{"formula": "V₃SiN", "sg": "Cmcm", "xc": "r²SCAN", "ρ [g/cm³]": 5.76, "atomisation energy per atom [eV per atom]": 5.60, "DOS(E_F) [per eV per atom]": 0.54}
{"formula": "Sr₄Sb₄I₃", "sg": "I4/mmm", "xc": "r²SCAN", "photon-energy span of the hyperbolic band [eV]": 1.97, "C*": 30, "L* value": 73, "colour coordinate a*": 2, "b*": 30, "plasma energy (minimum over polarisation directions) [eV]": 0.04}
{"formula": "cesium silver chloride CsAgCl₂", "sg": "I4̄m2", "xc": "HSE06", "theoretical minimum direct energy gap [eV]": 4.16, "ρ [g/cm³]": 4.08}
{"formula": "iron scandium fluoride FeScF₆", "sg": "R3̄", "xc": "r2SCAN+U", "ΔE vs. competing phases [meV/atom]": 8}
{"formula": "La₂SbI₂", "sg": "P3̄m1", "xc": "vdW-DF-cx", "magnetization M [Bohr magnetons per atom]": 0.0}
{"formula": "Lu-Hg-Sn compound LuHgSn", "sg": "F4̄3m", "xc": "PET-OMAD-S (machine-learned potential)", "polycrystalline longitudinal sound velocity [km/s]": 2.589, "polycrystalline transverse sound velocity [km/s]": 0.701, "Debye temperature from elastic constants [K]": 80.39}
{"formula": "sodium praseodymium manganese arsenide Na₂PrMn₂As₃", "sg": "I4/mmm", "xc": "r²SCAN", "remark": "4f moments left out", "largest atomic magnetic moment [Bohr magnetons]": 3.98, "μ_0M [T]": 0.00, "absolute spin polarisation at the Fermi level [%]": 0.0, "energy of the lowest non-ferromagnetic order relative to the ferromagnetic state [meV per magnetic atom]": -459}
{"formula": "GaInN2", "sg": "P3m1", "xc": "PET-OMAD-S (machine-learned potential)", "cell volume per atom [Å^3/atom]": 13}
{"formula": "bismuthyl iodate", "sg": "Pca2₁", "xc": "HSE06", "theoretical band gap [eV]": 3.6, "experiment": "optical gap 3.27 eV (indirect, hydrothermal photocatalyst powder, UV-vis diffuse reflectance Tauc)"}
{"formula": "SrLiPo₃", "sg": "Cmcm", "xc": "PBEsol", "cell volume per atom [Å^3/atom]": 32}
{"formula": "lithium magnesium hafnium selenide Li₂Mg₂HfSe₅", "sg": "C2/m", "xc": "r²SCAN", "ΔE_f [eV per atom]": -1.5}
{"formula": "(010) Cd₅Se₂Te₃ surface", "sg": "Cm", "case": "film thickness 9.1 Å", "xc": "PBE", "surface IP [eV]": 5.5}